Simulation summary

1. MgMoN2 in P6_3/mmc, hexagonal, magnesium vacancy, in the growth that favours it most: r2SCAN with HSE06 band edges formation energy at the VBM for charge state 0 1.04 eV, formation energy at the VBM for charge state -1 1.06 eV, formation energy at the VBM for charge state -2 1.17 eV
2. CaPt2Zn in R-3m, rhombohedral: r²SCAN Pt–Zn nearest-neighbor distance 2.56 angstrom, Ca–Pt nearest-neighbor distance 3.09 angstrom, Ca–Zn nearest-neighbor distance 3.20 angstrom
3. BaLaZnRuO6 in P1, triclinic: r2SCAN shifted to the HSE06 gap refractive index at 8° from [001] at a wavelength of 589 nm 2.51, refractive index at 589 nm for light polarized at 20° to b 2.53, principal refractive index at 589 nm (56° from a) 2.56
4. Cu3Ta13 in Amm2, orthorhombic: PET-MAD-S 1.6 (machine-learned potential) polycrystalline shear modulus in the Voigt-Reuss-Hill approximation 49.53 GPa, aggregate Young's modulus Y (VRH) 135.3 GPa, VRH Poisson's ratio 0.366, longitudinal wave speed cL in a polycrystal 3.878 km/s, vt (polycrystal) 1.782 km/s, Debye temperature (elastic) 232.9 K
5. Re2N in P63/mmc: GGA-PBEsol mean atomic volume 11.3 Å³ per atom
6. tetragonal AgInS2, neutral silver vacancy, Ag-rich: r²SCAN defect formation energy without geometry optimisation 1.29 eV
7. BaAu2GeS4 in I222, orthorhombic: r2SCAN+rVV10 shifted to the HSE06 gap calculated absorption onset relative to the band gap 1.24 eV, direct absorption onset at α = 10 μm⁻¹ 3.21 eV, direct absorption coefficient at 589 nm 0.30 per μm, maximum theoretical PV efficiency for a 0.5-micrometer-thick absorber (direct absorption only) 9.3 %
8. half-Heusler LaPtBi: r2SCAN+rVV10 calculated bandgap 0.00 eV
9. CaZn2GaAl in Imm2, orthorhombic: r²SCAN ρ × λ (worst axis) 12.5 ×10⁻¹⁶ Ω m²
10. Ta3Mn8Al in P3m1, trigonal: r²SCAN (remark: metallic, and in good metals electrons carry most of the heat) bulk/shear modulus ratio 1.21, longitudinal speed of sound 5.08 km/s, transverse speed of sound 3.19 km/s, Debye sound velocity vD 3.51 km/s, θ_Debye 437 K, κph,min 1.1 W m-1 K-1
11. LiMnCoSb in F-43m: r²SCAN max. atomic moment 3.72 μB, magnetisation μ0M 0.85 T, absolute value of the spin polarization at EF 100 %, min(E_non-FM) − EFM 130.9 meV per magnetic atom
12. MgMnF6 in Fm-3m, cubic, spins up-up-down-down: HSE12 calculated bandgap 5.89 eV
13. TiCrNiAl in F-43m, cubic, +1.2% uniaxial strain along [001]: r²SCAN lowest optical phonon frequency at Γ (imaginary shown as negative) 140.1 cm^-1
14. Cu3P2S8 in P-3m1, trigonal: r2SCAN+rVV10 (remark: without LO-TO splitting) maximum zone-center phonon frequency (no LO-TO splitting) 616 cm^-1
15. C49 ZrSi2: r²SCAN rigidity modulus 101 GPa, E-modulus 240 GPa [expt.: Young's modulus 234.8 GPa (ceramic, 293 K, hot pressed, grain size 20-30 um)]
16. ordered In0.6Ga0.4Sb in I-4m2, tetragonal: MACE-MPA-0 (machine-learned potential) mean atomic volume 33.5 Å³ per atom
17. ZrCoIr2 in P4/mmm, tetragonal: r²SCAN C11 285 GPa, C12 170 GPa, C13 201 GPa, C33 340 GPa, C44 134 GPa, C66 170 GPa
18. Y2Rh4Zn2B in I4/mmm, tetragonal: r²SCAN reflectance dip wavelength 550 nm, R at the reflectance dip 50 %
19. skutterudite CoP3, hole transport: r2SCAN+SOC (remark: The undoped crystal's own electrons and holes change the coefficient by 10 μV/K or more up to 10¹⁹ per cm³ at 300 K, up to 10¹⁹ at 600 K and up to 10²⁰ at 900 K, and the second set's often at heavier doping and lower temperature too. Those values hang on the overlap, and on giving electrons and holes the same relaxation time. r2SCAN can close a real gap. HSE06 gives these bands a gap of 0.17 eV) Seebeck coefficient (1e+18 cm⁻³ doping, 600 K) 9 μV K⁻¹, Seebeck coefficient (1e+19 cm⁻³ doping, 600 K) 19 μV K⁻¹, Seebeck coefficient (1e+20 cm⁻³ doping, 600 K) 52 μV K⁻¹
20. SnSeS in P6_3mc, hexagonal: r2SCAN+rVV10 conduction-band density-of-states effective mass 0.82 m_e, conduction-band effective DOS at 300 K 1.9e+19 cm⁻³, ΔE to next CB 0.33 eV, valence-band hole effective mass 1.5 m_e, density-of-states mass md* for holes 5.8 m_e, Nv at 300 K 3.5e+20 cm⁻³
21. ScHfPtCu in F-43m, cubic: r²SCAN real permittivity ε′ at 633 nm -3.9, ε2 at 633 nm 6.8
22. LaMn4Al8 in I4/mmm, tetragonal: r²SCAN avg. on-site spring constant k of La 135 N/m, avg. on-site spring constant k of Mn 146 N/m, avg. on-site spring constant k of Al 108 N/m
23. BaSr3Bi2O in I4mm, tetragonal: r2SCAN+rVV10 magnitude of the O quadrupole coupling constant 1.40 MHz, highest O NQR frequency 0.419 MHz
24. PtAuIn4 in P4/mmm, tetragonal: r²SCAN C11 129 GPa, C12 67.0 GPa, C13 72.9 GPa, C33 121 GPa, C44 31.8 GPa, C66 26.0 GPa
25. Zr4NiGe in P4/mcc, tetragonal: r²SCAN Zr 4d orbital occupancy per atom 3.1, EF-referenced center of mass of the occupied Zr 4d partial DOS -1.47 eV, Ni 3d orbital occupancy per atom 8.8, EF-referenced center of mass of the occupied Ni 3d partial DOS -2.35 eV, Ge 4s orbital occupancy per atom 1.3, EF-referenced center of mass of the occupied Ge 4s partial DOS -8.86 eV
26. Ni2B in I4/mcm, tetragonal, -0.5% uniaxial strain along [001]: r²SCAN N(E) within ~0.2 eV of EF 0.590 states/eV per atom, strain-induced change in total energy 0.198 meV atom⁻¹, uniaxial stress (tension positive) -1.515 GPa
27. ordered Ca3Ga0.5Al0.5 in I4/mmm, tetragonal: r²SCAN C11 46.5 GPa, C12 10.1 GPa, C13 18.6 GPa, C33 34.9 GPa, C44 22.4 GPa, C66 19.4 GPa
28. CaBi2PdO6 in R3: r²SCAN (remark: signs depend on the cell's orientation) ionic part of the EO coefficient r51 -10.6 pm/V, ionic part of the EO coefficient r11 -7.37 pm/V, ionic part of the EO coefficient r13 -7.97 pm/V, ionic part of the EO coefficient r41 -6.79 pm/V, ionic part of the EO coefficient r33 -5.02 pm/V, ionic part of the EO coefficient r22 -6.14 pm/V
29. Ca3Zn2Sb4 in C2/m, monoclinic: r2SCAN+rVV10 Ca 3d projected DOS at the Fermi level (states/eV per Ca atom) 0.093, Zn 3d projected DOS at the Fermi level (states/eV per Zn atom) 0.007, Sb 5s projected DOS at the Fermi level (states/eV per Sb atom) 0.012, Sb 5p projected DOS at the Fermi level (states/eV per Sb atom) 0.24
30. In5As3S3(121) in Pmm2, orthorhombic: r²SCAN surface energy per unit area 0.53 J m-2
31. TaNiGe in P-62m, hexagonal: HSE calculated bandgap 0.00 eV
32. La8IrPt3Te4 in R-3m, rhombohedral: r2SCAN+rVV10 ρ × λ (worst axis) 39.3 ×10⁻¹⁶ Ω m²